DFT results

Compound  Space group  Method  Result
PtCo6Ni  P-6m2  LDA  cell volume 85.81 Å³; number of formula units Z 1; volume per atom 10.73 Å³
TlInSeCl6  I-4  r²SCAN  volume of the conventional unit cell 486.9 Å³; number of atoms in the cell 18
Hg2Pt  P4/mmm  LDA  cell volume V 63.66 Å³; number of atoms in the cell 3
Sn2Pd2Sr  C2/m  r²SCAN  volume of the unit cell 239.0 Å³; number of formula units Z 2
GaBiN2  P3m1  PET-MAD-S 1.6 (machine-learned potential)  volume of the conventional unit cell 64.16 Å³; number of atoms in the cell 4
barium iodide  Fm-3m  r2SCAN+rVV10  unit cell volume (Z = 4) 560.6 Å³
tin dioxide  P6_3/mmc  GGA-PBEsol  unit-cell volume (Z = 4) 346.0 Å³
Al2CS  R-3m  GGA-PBEsol  unit cell volume (hexagonal axes) 143.8 Å³; number of atoms in the cell 12
CSi3  P3m1  LDA  unit cell volume (4 atoms) 56.69 Å³
Mo4C  P2_1/c  r²SCAN  cell volume V (80 atoms) 1100 Å³; volume per atom 13.75 Å³
Bi2TeSe  R-3m  GGA-PBEsol  conventional cell volume (hexagonal axes, 12 atoms) 352.9 Å³
Ba2Sb  I4/mmm  r²SCAN  unit cell volume (Z = 4) 523.1 Å³
copper antimony disulfide  R-3m  PET-OMAD-S (machine-learned potential)  cell volume V (hexagonal axes, Z = 3) 216.1 Å³
Li5BiO5  C2/m  r²SCAN  conventional cell volume (Z = 2) 231.2 Å³
Mn2LaO6  P-31m  HSE06  volume of the conventional unit cell 108.5 Å³; number of formula units Z 1; volume per atom 12.06 Å³
PbWO4  I41/amd  r2SCAN+rVV10  unit cell volume (24 atoms) 409.7 Å³; volume per atom 17.07 Å³
sodium titanium disulfide  P-3m1  LDA  unit-cell volume (4 atoms) 68.54 Å³; volume per atom 17.14 Å³
ErZrSbO5  P21/c  r²SCAN  unit cell volume 883.8 Å³; number of atoms in the cell 64
TaAlPb2O6  Fm-3m  HSE06  unit cell volume (Z = 4) 481.5 Å³; volume per atom 12.04 Å³
Co2Si  Pnma  revTPSS  cell volume V (12 atoms) 122.6 Å³; volume per atom 10.22 Å³
Hg3Pd2K  Cmcm  r²SCAN  conventional cell volume 585.1 Å³; number of formula units Z 4
NiRuNb2  P4/mmm  GGA-PBEsol  unit cell volume 58.42 Å³; number of formula units Z 1
NiZn2Al  P63/mmc  OFR2  conventional cell volume 107.5 Å³; number of atoms in the cell 8
Rb2Pd3Te4  Fmmm  r²SCAN  volume of the unit cell (Z = 4) 1160 Å³; volume per atom 32.23 Å³
Hf2ScN3  P6_3/mmc  r²SCAN  cell volume V 140.0 Å³; number of formula units Z 2
Re4Ta7B4  Immm  r²SCAN  unit cell volume 403.2 Å³; number of atoms in the cell 30
IrBa4Br4  C2/m  r2SCAN+rVV10  volume of the conventional unit cell (Z = 2) 644.9 Å³
Co2(SO4)2(OH)·H2O  P1  r2SCAN+U  unit-cell volume (Z = 1) 171.0 Å³
B2 cesium iodide  -  r2SCANh  conventional cell volume 98.46 Å³; number of atoms in the cell 2
Al4CuRu  Cmmm  SevenNet-l3i5 (machine-learned potential)  cell volume 170.0 Å³; number of atoms in the cell 12; volume per atom 14.17 Å³
Ti2Co2SiGe  P-6m2  GGA-PBE  unit cell volume (6 atoms) 82.43 Å³
Mo3TiN4  P-6m2  GGA-PBEsol  cell volume V (8 atoms) 77.64 Å³